Computed values

Within r2SCAN+U, GdVO3 (space group Pnma) is found to have a specific heat at 300 K of 0.386 J/(g K).
Zn5Se4S (space group R3m, no. 160) was studied in r2SCAN, where its specific heat at 300 K equals 0.350 J/(g K).
Sr2YRuO6 (space group P21/c) was studied in r2SCAN, where its specific heat at 300 K equals 0.446 J/(g K).
cristobalite-type boron arsenate was studied in r2SCAN, where its specific heat at 300 K equals 0.587 J/(g K).